Simulation summary

Ga₂Pt₂YSr [P3̄m1] by MACE-MPA-0 (machine-learned potential) => formation energy -0.98 eV/atom
inverse spinel copper(II) ferrite [Imma] by r2SCAN+D4 => formation energy -1.44 eV/atom; vs experiment: CuFe2O4 (phase not stated): formation enthalpy -231.35 kcal/mol (298 K)
VTa₂TiC₃ [R3m] by AM05 (remark: doubtful: it includes the strain energy of another functional's geometry) => formation energy -0.62 eV/atom
BiSc₂SbSe₄Te₂ [Cm] by r2SCAN-L (remark: doubtful: it includes the strain energy of another functional's geometry) => formation energy -1.01 eV/atom
Au₂Er [I4/mmm] by vdW-DF2 => formation energy -0.95 eV/atom
W₄InMg₂CuO₁₆ [P2/c] by HSE06 => formation energy -2.13 eV/atom
Pt₂BaB₂ [I4/mmm] by RPA@r2SCAN => formation energy -0.35 eV/atom
K₂CdSbS₄H [P1̄] by r2SCAN+rVV10 => formation energy -0.88 eV/atom
PtTl₂F₅ [Immm] by r²SCAN => formation energy -1.71 eV/atom
Hf2SnTe3H6 [Cm] by LDA (remark: doubtful: it includes the strain energy of another functional's geometry) => formation energy -0.28 eV/atom
Hf₆Sc₈ZnN₁₅ [R3̄m] by r²SCAN => formation energy -1.99 eV/atom
SrSn2P2 [R-3m] by r²SCAN => formation energy -0.60 eV/atom
Ruddlesden-Popper Fe₃Sr₄O₁₀ by r²SCAN => formation energy -2.39 eV/atom
CsAuO [I4/mmm] by r2SCAN+rVV10 => formation energy -0.95 eV/atom
BeCdGe2P4 [I-4] by PET-OMAD-S (machine-learned potential) => formation energy -0.16 eV/atom
PtRh₃ [I4/mmm] by PBEsol => formation energy -0.02 eV/atom